Calculated properties

HfH$_2$Te (space group R3m) was studied in r²SCAN, where its n-type DOS effective mass equals 1.2 mₑ, its N$_c$ at 300 K equals 3.1e+19 cm⁻³, its energy separation to the next conduction band equals 1.04 eV, its m$_h$ equals 0.28 mₑ, its hole density-of-states effective mass equals 1.3 mₑ and its N$_v$ at 300 K equals 3.8e+19 cm⁻³. ordered ZrPtSn$_{0.5}$Ge$_{0.5}$ (space group Pm) was studied in r²SCAN, where its n-type DOS effective mass equals 2.1 mₑ, its N$_c$ at 300 K equals 7.9e+19 cm⁻³, its energy separation to the next conduction band equals 0.00 eV, its m$_h$ equals 0.76 mₑ, its hole density-of-states effective mass equals 2.4 mₑ and its N$_v$ at 300 K equals 9.2e+19 cm⁻³. HCl$_3$ (space group P$\bar{1}$) was studied in r2SCAN+rVV10, where its n-type DOS effective mass equals 4.1 mₑ, its N$_c$ at 300 K equals 2.1e+20 cm⁻³, its energy separation to the next conduction band equals 0.01 eV, its m$_h$ equals 3.2 mₑ, its hole density-of-states effective mass equals 7.9 mₑ and its N$_v$ at 300 K equals 5.5e+20 cm⁻³. Within r²SCAN, Li2ErSbS4 (space group P2/m) is found to have an n-type DOS effective mass of 1.3 mₑ, a N$_c$ at 300 K of 3.9e+19 cm⁻³, an energy separation to the next conduction band of 0.18 eV, a m$_h$ of 0.39 mₑ, a hole density-of-states effective mass of 0.50 mₑ and a N$_v$ at 300 K of 8.9e+18 cm⁻³.